First-principles data

Within r2SCAN, amorphous Co–Fe–Hf (54 at.% Co, 31 at.% Fe and 15 at.% Hf) (remark: a learned potential made the glass; some cells are partly ordered; this method failed its lab check) is found to have a κ$_{lat}$ at T = 300 K of 0.67 W/(m K).

Within r2SCAN with spin–orbit coupling, holes in vanadium pentoxide [Cc, no. 9] is found to have a maximum PF/τ at 300 K of 14 ×10¹⁰ W/(m K² s), a maximum PF/τ at 600 K of 23 ×10¹⁰ W/(m K² s) and a maximum PF/τ at 900 K of 26 ×10¹⁰ W/(m K² s).

Within r2SCAN, Pt$_{2}$AuZn [R-3m, no. 166] is found to have a first-neighbor distance r(Pt–Zn) of 2.60 Å and a shortest Au–Au distance of 2.82 Å.

C$_{30}$H$_{22}$N$_{8}$O$_{2}$ [P-1, no. 2] was studied in r2SCAN+rVV10, where its B/G ratio equals 2.13, its v$_{l}$ equals 3.87 km/s, its transverse sound velocity equals 2.08 km/s, its average elastic wave velocity v$_{m}$ equals 2.32 km/s, its Debye temperature θ$_{D}$ equals 326 K and its theoretical minimum κ$_{L}$ equals 1.0 W/(m K).

Within r2SCAN, Zr8C5 [R-3m] is found to have a shear modulus of elasticity of 101 GPa and a modulus of elasticity in tension of 249 GPa.

Within r2SCAN, AuInSe$_{2}$ [I-42m, no. 121] is found to have a bulk modulus B of 23 GPa.

A Ni-for-Pd substitution in HfPdCuIn [F-43m, no. 216] (1 in 8) was studied in PBEsol, where its ΔE$_{sub}$ equals 0.53 eV.

Hf$_{4}$N$_{3}$ [C2/m, no. 12] was studied in r2SCAN, where its C$_{46}$ equals 7.1 GPa.

Within HSE06, Cu$_{2}$AgZn [P4/mmm, no. 123] (remark: doubtful: it relaxed to a cell whose proportions differ from the given one's by over 8%) is found to have a calculated energy band gap of 0.00 eV.

Within PBEsol, AgNi6Au [P4/mmm] is found to have a net spin moment of 0.36 μB per atom.

MgZr$_{4}$In [Cmmm, no. 65] was studied in r2SCAN, where its DOS at the Fermi level equals 0.82 per eV per atom.

Within sX-LDA, ordered Cd$_{0.5}$Hg$_{0.5}$Se$_{0.5}$Te$_{0.5}$ [Pm, no. 6] (-0.8% uniaxial strain along [001]) is found to have a calculated direct band gap of 0.301 eV.

Cr$_{6}$MnFe [P4/mmm, no. 123] was studied in r2SCAN, where its small-sphere absorption in water over the 400–700 nm range equals 8.1 μm²/μm³ and its small-sphere absorption in water over the 700–1350 nm range equals 3.1 μm²/μm³.

Within r2SCAN+D3(BJ), a sheet of InSiS$_{3}$ [C2/m, no. 12] (2 layers) is found to have a cleaving energy of 0.29 J/m².

Within r2SCAN+rVV10, the (02-21) surface of Cs2SrCdI6 [R3] is found to have an E$_{surf}$ of 0.19 J/m².

Li$_{3}$La$_{3}$Pd$_{2}$PtSi$_{3}$ [Imm2, no. 44] was studied in r2SCAN (remark: doubtful), where its hole effective mass (harmonic mean over directions) equals 0.216 mₑ.

Ba3CoN3 [P63/m] (no spin) was studied in r2SCAN, where its crystallographic density D$_{x}$ equals 5.59 g/cc, its cohesive energy per atom equals 4.15 eV/atom and its density of states at the Fermi energy equals 0.809 per eV per atom.

ordered Ba$_{0.5}$Ca$_{0.5}$Ag$_{2}$Ge$_{2}$ [P4/nmm, no. 129] (2 + 2 superlattice) was studied in MGGAC, where its calculated energy band gap equals 0.00 eV.

Within r2SCAN, CuMg2(AsO4)2 [P-1] (at 300 K) is found to have a lattice thermal conductivity along the a axis within a single 100 nm grain of 9.0 W/(m K), an intragranular κ$_{lat}$ along the b axis (grain size 100 nm) of 7.0 W/(m K) and a κ$_{L}$ along c in a single 100 nm grain of 6.3 W/(m K).

YScAg$_{4}$ [C2/m, no. 12] (+1.5% biaxial strain in the (010) plane) was studied in OFR2, where its electronic density of states near the Fermi level (within about 0.2 eV) equals 0.403 states/eV per atom, its total energy per atom referenced to zero strain equals 3.078 meV atom⁻¹ and its mean in-plane stress (negative in compression) equals 1.701 GPa.

Nb5Ga [Cmmm] was studied in r2SCAN, where its formation energy from the elements equals -0.15 eV/atom.

A Se-on-S antisite defect in Mg$_{2}$CdSeS$_{2}$ [Cmc2$_{1}$, no. 36] (in the growth that favours it most) was studied in r2SCAN+rVV10 with HSE06 band edges, where its formation energy ΔE$_{f}$ with the Fermi level at the center of the bandgap equals -0.10 eV.

InPb [I4$_{1}$md, no. 109] was studied in r2SCAN, where its ⟨ε$_{2}$^inter⟩ (λ = 800–2500 nm) equals 73.1, its mean absorption cross section per unit volume of a small sphere in water at wavelengths from 700 to 1350 nm equals 2.0 μm² per μm³ and its mean absorption cross section per unit volume of a small sphere in water at wavelengths from 400 to 700 nm equals 5.4 μm² per μm³.

Within r2SCAN, a neutral Pd vacancy in Ca3Pd4As4 [Immm] (site 4i at 0 0 0.25, Pd-rich) is found to have a formation energy without structural relaxation of 1.08 eV and a change in net magnetic moment of 0.0 μB.